Simulation summary

r²SCAN predicts that Ir1 Nb1 Ta14 in Cmmm, no. 65 has an electrons per atom (filled shells, Ta 5d) of 4.0, a band centre from the Fermi level (filled shells, Ta 5d) of -1.84 eV, an electrons per atom (filled shells, Nb 4d) of 4.4, a band centre from the Fermi level (filled shells, Nb 4d) of -1.78 eV, an electrons per atom (filled shells, Ir 5d) of 7.8 and a band centre from the Fermi level (filled shells, Ir 5d) of -3.58 eV.

HSE predicts that Ag1 At1 in F-43m, no. 216 has a theoretical band gap of 1.48 eV.

r²SCAN gives amorphous aluminum zinc oxide (Al₀.₆₄Zn₀.₃₆O₁.₃₂) (remark: a learned potential made the glass) a static dielectric constant of 9.392.

r²SCAN predicts that Mn1 Se1 in Amm2, no. 38 has a mean Bader basin volume (Mn) of 13.7 Å³ and a mean Bader basin volume (Se) of 33.9 Å³.

HSEsol gives a sheet of Au1 P1 S2 in Pm, no. 6 (1 ML) (remark: doubtful) a surface electron affinity of 3.72 eV.

r²SCAN gives Ga3 Ho1 in P6₃/mmc, no. 194 a mean Bader basin volume (Ho) of 16.2 Å³ and a mean Bader basin volume (Ga) of 19.5 Å³.

r²SCAN predicts that Ni3 Se2 Sn2 in R-3m, no. 166 has an electrons per atom (filled shells, Ni 3d) of 8.9, a band centre from the Fermi level (filled shells, Ni 3d) of -1.99 eV, an electrons per atom (filled shells, Sn 5s) of 1.7, a band centre from the Fermi level (filled shells, Sn 5s) of -7.29 eV, an electrons per atom (filled shells, Sn 5p) of 2.4 and a band centre from the Fermi level (filled shells, Sn 5p) of -3.78 eV.

vdW-DF-C09 gives Ti3CrCuTe8 in R3m (remark: doubtful: it includes the strain energy of another functional's geometry) an energy of mixing from Ti4CuTe8 and Cr4CuTe8 in the F-43m structure of -5.558 meV/atom.

r²SCAN predicts that Be1 Cu2 O4 in Pnma, no. 62 has a formation energy of -1.24 eV/atom.

r²SCAN+U shifted to the HSE06 gap predicts that Al1 Ba1 Cr2 O8 in P1, no. 1 has a theoretical onset above band gap of 0.02 eV, an onset of direct absorption at 10 per μm of 1.58 eV, a direct absorption at 589 nm of 1.9 per μm and an efficiency of an ideal solar cell 0.5 μm thick by direct absorption of 20.0 %.

r²SCAN predicts that Br3 Cl1 Li2 Mg1 in Amm2, no. 38 has a hole mass (harmonic mean over directions) of 1.018 m_e, a highest zone-centre vibration of the computed cell of 348.4 cm⁻¹ and an energy of mixing from Li2MgBr4 and Li2MgCl4 in the Cmmm structure of 5.623 meV/atom.

r²SCAN predicts that Ir1 Si3 U1 in I4mm, no. 107 has a plasma frequency of 2.21 eV, a rms Fermi velocity of 3.00 ×10⁵ m/s, a resistivity times mean free path of 32.5 ×10⁻¹⁶ Ω m², a lowest plasma frequency of 2.11 eV, a highest plasma frequency of 2.41 eV and a resistivity times mean free path along best axis of 30.8 ×10⁻¹⁶ Ω m².

r²SCAN+U gives Ni1 O4 Se1 in Cmcm, no. 63 (temp. 300 K) a frequency below which heat is carried (50%) of 77 cm-1 and a frequency below which heat is carried (90%) of 186 cm-1.

HSE predicts that Cu1 I4 Rb5 in I4/mmm, no. 139 has a theoretical band gap of 2.38 eV.

HSE gives a random alloy of Bi1.429Sb2.571GeTe7 in P-3m1 a gaps to the conduction edge at other points (L) of 0.86 eV, a gaps to the conduction edge at other points (near k = (0.34, 0, 0.32)) of 0.92 eV and a gaps to the conduction edge at other points (near k = (0, 0.15, 0.13)) of 1.01 eV.

r²SCAN shifted to the HSE06 gap predicts that F8 Li2 Mg3 in Cmce, no. 64 has a refractive index at long wavelengths of 1.35, an electronic permittivity of 1.83, a refractive index at 589 nm of 1.36, a birefringence at long wavelengths of 0.007, a birefringence at 589 nm of 0.007 and a Abbe number of 120.

N12-SX predicts that a sheet of Sc2 Se3 (double layer, interlayer rotation 180°, Se over a subsurface Se site) has an ionization energy of 6.79 eV.

DD-r²SCANH gives RbTm5TeS7 in Cm (remark: 4f levels left out) an excess of the least direct gap over the band gap by DD-r2SCANH of 0.04 eV.

r²SCAN+rVV10 gives ZrMo₂O₈ (001)/TaON (111) a work of separation of 1.78 J/m², a shortest distance across of 2.00 Å and an interface dipole of 0.772 eV.

r²SCAN predicts that Nb2Co2Ga in P4/mbm has a field gradient Vzz (Nb) of 9.27 ×10²¹ V/m², a field gradient's asymmetry (Nb) of 0.03, a quadrupole coupling size (Nb) of 71.7 MHz, a highest NQR line (Nb) of 12.0 MHz, a field gradient Vzz (Co) of 6.54 ×10²¹ V/m² and a field gradient's asymmetry (Co) of 0.33.

r²SCAN+rVV10 with HSE06 band edges predicts that the Ag (110)/NaYS₂ (10-14) interface, fit 4 (remark: this method failed a lab check: a barrier's change between two metals on one substrate) has an electron barrier of 0.549 eV and a hole barrier of 2.63 eV.

r²SCAN+U predicts that O4 V1 Zn2 in C2/m, no. 12 (temp. 300 K) has a lattice thermal conductivity of 4.5 W/(m K), an isotopically pure lattice thermal conductivity of 4.5 W/(m K), a lattice thermal conductivity in 100 nm grains of 3.8 W/(m K), a lattice thermal diffusivity of 1.4 mm²/s, an isochoric heat capacity of 3.09 MJ/(m³ K) and a heat capacity weighted anharmonic linewidth percent of frequency of 5.8.

r²SCAN gives La4 Ni3 Pt1 in Pmm2, no. 25 (remark: metallic, and in good metals electrons carry most of the heat) a bulk over shear modulus of 4.28, a longitudinal sound speed of 3.18 km/s, a transverse sound speed of 1.34 km/s, a mean sound speed of 1.52 km/s, a Debye temperature of 158 K and a minimum lattice thermal conductivity of 0.40 W/(m K).

r²SCAN predicts that Co1 O3 P1 Sc1 Sr2 in P4/nmm, no. 129 has a mean Bader basin volume (Sr) of 17.0 Å³, a mean Bader basin volume (Co) of 12.8 Å³, a mean Bader basin volume (Sc) of 8.5 Å³, a mean Bader basin volume (P) of 22.3 Å³ and a mean Bader basin volume (O) of 15.1 Å³.